## NaFe6Ge6 [Immm]
r²SCAN results
unit-cell volume: 361.4 Å³
number of formula units Z: 2
volume per atom: 13.90 Å³

## RuMg [P6_3/mmc]
r²SCAN results
unit cell volume (12 atoms): 198.1 Å³
volume per atom: 16.51 Å³

## V3Mn4Ga [R-3m]
MACE-MPA-0 (machine-learned potential) results
cell volume V (hexagonal axes): 292.1 Å³
number of formula units Z: 3

## Au2PdNi3Ta2 [I2_12_12_1]
EAM (force field) results
volume of the conventional unit cell (Z = 4): 468.0 Å³

## Pd8Ba8O23 [P-1]
r2SCAN+U results
cell volume: 1200 Å³
number of formula units Z: 2

## SnGe3 [I-42d]
PET-OMat-S (machine-learned potential) results
cell volume V (16 atoms): 430.0 Å³

## Cd3SnSSe3 [I4mm]
GGA-PBEsol results
unit cell volume (16 atoms): 359.1 Å³
volume per atom: 22.45 Å³

## CoPtGeSi [Pmn2_1]
PET-OMat-S (machine-learned potential) results
conventional cell volume: 114.8 Å³
number of atoms in the cell: 8

## SnAg2Ca [Fm-3m]
HSE results
cell volume (Z = 4): 349.1 Å³
volume per atom: 21.82 Å³

## GaCuMgSr [R3m]
rVV10 results
cell volume (hexagonal axes): 297.7 Å³
number of atoms in the cell: 12

## PdAg3 [Pm-3m]
rev-vdW-DF2 results
unit-cell volume (4 atoms): 66.11 Å³

## CoHfLaSi [Amm2]
r²SCAN results
cell volume: 335.7 Å³
number of formula units Z: 4
volume per atom: 20.98 Å³

## h-boron nitride
LDA results
volume of the conventional unit cell (Z = 2): 34.37 Å³

## diamond cubic Si [Fd-3m]
HSE results
conventional cell volume (8 atoms): 161.1 Å³
volume per atom: 20.14 Å³

## europium orthosilicate (Eu2SiO4) [P-3m1]
r²SCAN results
cell volume V (Z = 2): 204.8 Å³

## Rh2BaSi2 [P2_1/c]
PET-OMAD-S (machine-learned potential) results
cell volume: 400.7 Å³
number of atoms in the cell: 20

## Sn2Ga3PdZn3 [P-62m]
GGA-PBEsol results
volume of the unit cell: 166.2 Å³
number of formula units Z: 1

## FeAg8Sb7S8 [Cm]
r2SCANh results
volume of the unit cell (48 atoms): 1273 Å³

## Al4HfGeSb [Amm2]
r²SCAN results
volume of the unit cell: 567.6 Å³
number of formula units Z: 4
volume per atom: 20.27 Å³

## A15 PtCr3
r2SCAN+SOC results
unit cell volume (8 atoms): 99.57 Å³
volume per atom: 12.45 Å³

## LaMnGe2 [Cmcm]
r²SCAN results
unit cell volume: 340.2 Å³
number of atoms in the cell: 16

## PtCoFe2N [P4/mmm]
r²SCAN results
volume of the unit cell: 56.35 Å³
number of formula units Z: 1
volume per atom: 11.27 Å³

## MgPb5TeSe3S2 [I4mm]
HSE results
volume of the conventional unit cell: 1359 Å³
number of atoms in the cell: 48

## InIrLi2 [F-43m]
rev-vdW-DF2 results
cell volume (16 atoms): 250.7 Å³
volume per atom: 15.67 Å³

## TiMgN2 [R-3m]
GGA-PBEsol results
unit-cell volume (hexagonal axes): 116.1 Å³
number of formula units Z: 3

## SnSb2Te4 [R-3m]
LDA results
cell volume (hexagonal axes, 21 atoms): 647.4 Å³

## GaMg [C2/m]
r²SCAN results
conventional cell volume: 151.1 Å³
number of formula units Z: 4

## Sn2ZnO3 [Pmn21]
r²SCAN results
volume of the conventional unit cell: 227.5 Å³
number of atoms in the cell: 12
volume per atom: 18.96 Å³

## TiZrHf6N2 [P4/mmm]
SevenNet-l3i5 (machine-learned potential) results
volume of the conventional unit cell: 181.7 Å³
number of formula units Z: 1

## Hf2GeTe2 [P-3c1]
r2SCAN+rVV10 results
unit cell volume (70 atoms): 1862 Å³
volume per atom: 26.60 Å³

## NiTaTiGe5 [P4/mmm]
SevenNet-0 (machine-learned potential) results
conventional cell volume (Z = 1): 127.1 Å³
volume per atom: 15.89 Å³

## PtRu3 [Imm2]
GGA-PBEsol results
unit cell volume (Z = 2): 109.8 Å³